DFT results

## 30 nm film of Ga24In12N36 doped with barium
VASP (PBE+U) results
defect level (VBM = 0): 0.9872 eV
electron capture barrier: 0.228 eV
log10 of the Shockley–Read–Hall lifetime: -7.19 s
internal quantum efficiency at 1000 A/cm²: 58.8 %

## 30 nm film of Ga17In19N36 doped with barium
VASP (PBE+U) results
defect level (VBM = 0): 1.027 eV
electron capture barrier: 0.00491 eV
log10 of the Shockley–Read–Hall lifetime: -9.99 s